First-principles data

- MgNiSi2 (Cmcm): DFT (r2SCAN) magnetic moment 0.00 μB/formula unit
- LuAl3O6 (C2/c): r²SCAN+rVV10 magnetic moment 0.00 μB/formula unit
- LuScC (R-3m): DFT (r2SCAN) (remark: the magnetic order is undecided) magnetic moment 0.1 μB/formula unit
- L12 Ni3Pt (Pm-3m): rVV10 magnetic moment 2.46 μB/formula unit
- Fe10SnPb (C2/m): DFT (r2SCAN) (remark: another spin order may be lower) magnetic moment 26.51 μB/formula unit
- NiBN (P-3m1): DFT (r2SCAN) (remark: the magnetic order is undecided) magnetic moment 0.74 μB/formula unit
- Mn2Au5O6 (P-31m): PBE+U magnetic moment 0.00 μB/formula unit
- FeAlF5 (Immm): DFT (LDA) (remark: other calculations of this phase find no net moment) magnetic moment 4.00 μB/formula unit
- Pb2Fe(CN)6 (P-3): r²SCAN+rVV10 magnetic moment 0.00 μB/formula unit
- Zr24IrO47 (P1): DFT (r2SCAN) magnetic moment 0.00 μB/formula unit
- La10Zn6O21 (Ima2): r²SCAN+U magnetic moment 0.00 μB/formula unit
- MgS2 (Pa-3): DFT (r2SCAN) magnetic moment 0.00 μB/formula unit